Calculated properties

r²SCAN gives Y4Mg3Fe2 in P2/m a Drude plasma energy ħΩ_p of 2.78 eV, a Fermi velocity vF (rms) of 3.12 ×10⁵ m/s, a product of resistivity and mean free path of 22.3 ×10⁻¹⁶ Ω m², a minimum plasma frequency of 2.34 eV, a highest plasma frequency ωp in any direction of 3.01 eV and a ρλ along the most favorable axis of 19.9 ×10⁻¹⁶ Ω m².
r2SCAN+U predicts that CaU3Ti8O24 in P-1 has a depth of the other spin channel's band edge below the valence band maximum of 1.89 eV and an onset of opposite-spin states above the bottom of the conduction band of 0.37 eV.